Simulation summary

formula  space group  method  result
L12 AlZr3  -  DFT (PBE)  unit cell volume (4 atoms) 84.10 Å³
Mo2VTe4  P-1  PET-OMat-S (machine-learned potential)  unit cell volume (7 atoms) 158.2 Å³; volume per atom 22.60 Å³
GaIn3N4  Cm  hybrid DFT (HSE06)  unit cell volume 229.9 Å³; number of formula units Z 2
In4AsN3  P-43m  DFT (PBEsol)  unit cell volume (8 atoms) 145.7 Å³
chromium carbonyl  Pnma  DFT-LDA  unit cell volume (52 atoms) 703.6 Å³; volume per atom 13.53 Å³
HfZr3O8  C222  DFT (PBEsol)  unit cell volume 339.9 Å³; number of formula units Z 2
In4TlCl2Br3  C2/m  DFT (PBEsol)  unit cell volume (20 atoms) 659.1 Å³
RhMoWTa  P4mm  DFT (PBEsol)  unit cell volume 62.28 Å³; number of formula units Z 1; volume per atom 15.57 Å³
Mg2Si  P4/nmm  hybrid DFT (HSE06)  unit cell volume 119.2 Å³; number of atoms in the cell 6
Sn2Ag  Fm-3m  DFT-LDA  unit cell volume (Z = 4) 289.7 Å³
Ag2In2S3Te  C2  PET-OMat-S (machine-learned potential)  unit cell volume 438.5 Å³; number of formula units Z 2
cubic trisodium antimonide  -  revM06  unit cell volume 405.8 Å³; number of atoms in the cell 16; volume per atom 25.36 Å³